Crystal	Symmetry	System	Functional	Remark	Result
Y2Ni3Si	P63/mmc	-	r2SCAN meta-GGA	-	C11 228 GPa; C12 65.0 GPa; C13 78.0 GPa; C33 238 GPa; C44 49.3 GPa
GeSiAsP	P3m1	-	r2SCAN+rVV10 shifted to the HSE06 gap	-	refractive index in the long-wavelength limit 3.19; electronic dielectric constant 10.2; index of refraction at 589 nm 3.75; optical anisotropy Δn in the long-wavelength limit 0.201; birefringence (λ = 589 nm) 0.000; E_onset (direct absorption, α = 1/μm) 2.16 eV
CaLa₂FeO₆	C2/m	-	r2SCAN+U	-	per-atom electron population of the occupied O(2p) states 4.9; mean energy of the filled oxygen 2p states measured from the valence band edge -2.23 eV
IrPtGeSi	Pmc2₁	-	GGA-PBEsol	without LO-TO splitting	maximum zone-center phonon frequency (no LO-TO splitting) 419 cm-1
Hg₄SSe₂Te	R3m	-	rev-vdW-DF2	-	volume per atom 31 Å³/atom
NiSO₄	Cmcm	-	Boltzmann equation in r2SCAN+U	without scattering by spins	ratio of maximum to minimum directional lattice thermal conductivity at 300 K from the Boltzmann transport equation with r2SCAN+U 1.40; lowest directional κL at 300 K (r2SCAN+U, phonon BTE) 9.43 W/mK; r2SCAN+U direction-averaged lattice thermal conductivity κL at 300 K 10.71 W/mK
CaF₂(110)/Rb₂S(110) junction	-	-	r2SCAN+rVV10 with HSE06 band edges	-	valence-band edge of CaF₂ above that of Rb₂S -4.68 eV; conduction-band edge of CaF₂ above that of Rb₂S 1.85 eV
CaZnO₂	P3₁21	-	r2SCAN meta-GGA	-	E above hull 92 meV per atom; atomization energy per atom 4.64 eV atom⁻¹; theoretical density 4.15 g cm⁻³
Hf6O	P-31m	-	r2SCAN-L	-	volume per atom 19 Å³/atom
MnGa₂	P4/mmm	-	r2SCAN meta-GGA	-	theoretical density 6.71 g cm⁻³; atomization energy per atom 3.13 eV atom⁻¹; Fermi-level density of states 0.378 per eV per atom
Ca₂Ni₃CuGa₄	P4̄m2	-	r2SCAN meta-GGA	-	N(EF) 0.51 per eV per atom
CoNi₅Al₆	Cmmm	-	r2SCAN meta-GGA	-	Co 3d PDOS at EF (states/eV/Co atom) 0.42; Ni 3d PDOS at EF (states/eV/Ni atom) 0.41; Al 3p PDOS at EF (states/eV/Al atom) 0.21
HgCd₂S₃	Cc	neutral sulfur vacancy	r2SCAN+rVV10	-	vacancy-induced change in total magnetic moment 0.00 μB
Hf3Ge2	P4/mbm	-	r2SCAN meta-GGA	metallic, and in good metals electrons carry most of the heat	electronic thermal conductivity from the Wiedemann–Franz law at 300 K 16 W/mK; B/G ratio 1.54; P-wave velocity VP 4.71 km/s; transverse speed of sound 2.78 km/s; average speed of sound 3.08 km/s; characteristic Debye temperature Θ 345 K; amorphous limit of the lattice thermal conductivity 0.81 W/mK
MnIn₂AlSe₆	C2/c	-	r2SCAN+rVV10	-	Mn 3d PDOS at EF (states/eV/Mn atom) 0.17; In 5s PDOS at EF (states/eV/In atom) 0.006; In 5p PDOS at EF (states/eV/In atom) 0.012; Al 3p PDOS at EF (states/eV/Al atom) 0.006; Se 4p PDOS at EF (states/eV/Se atom) 0.10
Ta₃Li₂	I4/mmm	keeping the Ta₃Cu₂ lattice	HSE06 hybrid DFT	without LO-TO splitting	maximum zone-center phonon frequency (no LO-TO splitting) 475 cm-1